Computed values

Q: What does r2SCAN give for Ca2Au3Zn14 (R3m, no. 160)?
A: The cell volume (hexagonal axes) is 930.2 Å³ and the number of atoms in the cell is 57.

Task: estimate the r2SCAN result for Ti2CrSn4 (P-1, no. 2).
Answer: cell volume (Z = 4) 599.2 Å³

Q: What does LDA give for IrCu2 (I4/mmm)?
A: The unit-cell volume (Z = 2) is 72.05 Å³ and the volume per atom is 12.01 Å³.

Q: What does SCAN+rVV10 give for strontium metaphosphate (P-31m, no. 162)?
A: The unit cell volume (Z = 1) is 96.97 Å³ and the volume per atom is 10.77 Å³.

Task: estimate the r2SCAN+rVV10 result for TaMoCo3Cu (R3m).
Answer: cell volume (hexagonal axes, 18 atoms) 228.5 Å³ and volume per atom 12.70 Å³

Q: What does r2SCAN+rVV10 give for BTe (P63/mmc)?
A: The volume of the unit cell (8 atoms) is 166.9 Å³.

Task: estimate the PBE+D4 result for InGa2Al3P6 (Cm, no. 8).
Answer: cell volume V 506.0 Å³ and number of atoms in the cell 24

Task: estimate the r2SCAN+rVV10 result for W2Se2STe (Cm).
Answer: unit cell volume 512.5 Å³ and number of formula units Z 4

Task: estimate the PET-OMat-S (machine-learned potential) result for BaNa2Mg (Fm-3m, no. 225).
Answer: conventional cell volume (16 atoms) 603.5 Å³ and volume per atom 37.72 Å³

Task: estimate the BEEF-vdW result for LaRh4Hg (F-43m, no. 216).
Answer: volume of the conventional unit cell 446.6 Å³ and number of formula units Z 4

Q: What does RPBE give for magnesium thiogallate (C2/c, no. 15)?
A: The volume of the unit cell (Z = 12) is 1918 Å³.

Task: estimate the r2SCAN result for cubic double perovskite BYNO.
Answer: cell volume (40 atoms) 605.6 Å³ and volume per atom 15.14 Å³

Task: estimate the HSEsol result for NaCl-type ytterbium phosphide.
Answer: cell volume (Z = 4) 172.8 Å³

Task: estimate the r2SCAN+rVV10 result for Cd3Te2S (P3m1, no. 156).
Answer: unit-cell volume 187.3 Å³ and number of atoms in the cell 6

Task: estimate the SCAN+rVV10 result for Ba2TaSnO6 (Fm-3m, no. 225).
Answer: unit cell volume (Z = 4) 593.3 Å³ and volume per atom 14.83 Å³

Q: What does HSE06+D3 give for MgGeO2(OH)2 (Pm, no. 6)?
A: The unit cell volume is 122.7 Å³ and the number of atoms in the cell is 16.